Simulation summary

erbium copper tin sulfide (Er3CuSnS7) [P63, hexagonal], (11-20) face, top layer half a layer of Cu2Sn2S2, then ErS2 / r²SCAN / outward shift δz of outer Cu atoms with respect to mid-slab: -0.76 angstrom / outward shift δz of outer Sn atoms with respect to mid-slab: -0.56 angstrom / outward shift δz of outer S atoms with respect to mid-slab: 0.16 angstrom
Y2Mg17 [R-3m], (10-11) surface, ending in half a plane of Mg over 2 Mg, Y, 2 Mg, Mg and Mg / r²SCAN / outward shift δz of outer Mg atoms with respect to mid-slab: -0.04 angstrom
mercury zinc sulfide (Hg2ZnS3) [P3m1, trigonal], (11-20) face, top layer Hg2ZnS3, then Hg2ZnS3 / r²SCAN / outward shift δz of outer Hg atoms with respect to mid-slab: -0.35 angstrom / outward shift δz of outer Zn atoms with respect to mid-slab: -0.73 angstrom
CuGeO3 [R-3], (10-11) surface, ending in Cu over 2 O / r²SCAN / outward shift δz of outer Cu atoms with respect to mid-slab: -0.69 angstrom
lanthanum copper oxide (LaCuO3) [Pm-3m, cubic], (2 2 1) face, top layer half a layer of CuO2, then LaO / r²SCAN / outward shift δz of outer Cu atoms with respect to mid-slab: -0.39 angstrom / outward shift δz of outer O atoms with respect to mid-slab: -0.31 angstrom
calcium lanthanum titanium oxide (CaLa2TiO6) [P21/c, monoclinic], (0 1 0) face, top layer O, then O and LaO / r²SCAN / outward shift δz of outer O atoms with respect to mid-slab: -0.37 angstrom
titanium chromium carbide (Ti4CrC5) [R-3m, rhombohedral], (10-11) face, top layer half a layer of C, then Ti, C, Ti, C and Cr / r²SCAN / outward shift δz of outer C atoms with respect to mid-slab: -0.08 angstrom
SrLaRh4 intermetallic [F-43m, cubic], (1 1 0) face, top layer half a layer of Rh, then SrLaRh2 / r²SCAN / outward shift δz of outer Rh atoms with respect to mid-slab: -0.20 angstrom
gadolinium gallium oxide (Gd3GaO6) [Cmc21, orthorhombic], (0 1 0) face, top layer 2 O, then O / r²SCAN / outward shift δz of outer O atoms with respect to mid-slab: -0.45 angstrom
KU2Se6 [Immm], (013) surface, ending in Se over Se and Se / r2SCAN+rVV10 / outward shift δz of outer Se atoms with respect to mid-slab: -0.10 angstrom
gallium vanadium oxide (Ga2VO4) [Imma, orthorhombic], (1 0 1) face, top layer half a layer of V, then Ga / r²SCAN / outward shift δz of outer V atoms with respect to mid-slab: -0.08 angstrom
orthorhombic antimony selenide (1 0 0) surface, top layer Se, then Sb / r2SCAN+rVV10 / outward shift δz of outer Se atoms with respect to mid-slab: 0.05 angstrom